compound  symmetry  theory  remark  result
NaLaO2  R-3m  PBEsol  -  unit cell volume (hexagonal axes, 12 atoms) 190.7 Å³
YGaO3  R3c, rhombohedral  MACE-MPA-0 (machine-learned potential)  -  unit-cell volume (hexagonal axes, Z = 6) 352.9 Å³; volume per atom 11.76 Å³
La2Co17  R-3m, rhombohedral  r2SCAN  -  unit cell volume (hexagonal axes, Z = 3) 750.7 Å³; volume per atom 13.17 Å³
NaLi2Pt2Zn3  R3m, rhombohedral  r2SCAN  -  unit cell volume (hexagonal axes) 350.6 Å³; number of atoms in the cell 24
Cd3ZnSe4  Cmmm, orthorhombic  PET-OMat-S (machine-learned potential)  -  unit cell volume (16 atoms) 371.3 Å³
C16H12Te2  P21/c  r2SCAN+D3(BJ)  -  volume of the conventional unit cell 1430 Å³; number of atoms in the cell 120
HfSbTe  Immm, orthorhombic  r2SCAN  -  unit cell volume (Z = 4) 305.2 Å³
CoCuAl2  Fm-3m, cubic  PBEsol  -  unit cell volume 192.5 Å³; number of formula units Z 4
MgCoO2  P3m1  rigid-ion Morse (force field)  not the ground state  volume of the conventional unit cell 96.19 Å³; number of formula units Z 2; volume per atom 12.02 Å³
NbMnTe4  P2/m, monoclinic  rVV10  -  conventional cell volume (6 atoms) 167.7 Å³
ZrTi2Te4  C2/m, monoclinic  PBEsol  -  unit cell volume 340.7 Å³; number of formula units Z 2
PrSc15In16S48  P1  HSE06+D3  -  unit cell volume 1809 Å³; number of formula units Z 1
ZrTiO4  C2/m, monoclinic  HSE06  -  volume of the conventional unit cell 317.5 Å³; number of atoms in the cell 24
Hf3NbRh2  P4/mmm, tetragonal  r2SCAN  -  unit-cell volume (Z = 1) 108.2 Å³
Li3Rh6SiGe2  Immm, orthorhombic  PBEsol  -  volume of the conventional unit cell 292.6 Å³; number of formula units Z 2
Bi2RuFeO6  R3, rhombohedral  MACE-MPA-0 (machine-learned potential)  -  volume of the conventional unit cell (hexagonal axes, 30 atoms) 389.9 Å³; volume per atom 13.00 Å³
CaTi2O2(AsO4)2  Fdd2, orthorhombic  r2SCAN  -  unit cell volume (120 atoms) 1477 Å³; volume per atom 12.31 Å³
BaRhPO6  P312, trigonal  r2SCAN  -  unit cell volume (Z = 1) 120.8 Å³
FeAuNi2  R-3m, rhombohedral  EAM (force field)  -  cell volume (hexagonal axes) 155.0 Å³; number of atoms in the cell 12
CdCu7O8  P3m1, trigonal  MACE-MPA-0 (machine-learned potential)  -  unit cell volume 194.3 Å³; number of formula units Z 1
rutile HfO2  -  MACE-MPA-0+D3(BJ) (machine-learned potential)  -  cell volume V 75.44 Å³; number of formula units Z 2
WGeSiO6  P2  r2SCAN  -  cell volume V 143.3 Å³; number of formula units Z 1; volume per atom 15.92 Å³
Y8(CN2)3N6  P-31m, trigonal  HSEsol  -  unit cell volume (Z = 1) 334.2 Å³; volume per atom 14.53 Å³
KNa  Pm-3m  PBEsol  -  unit cell volume 104.1 Å³; number of formula units Z 1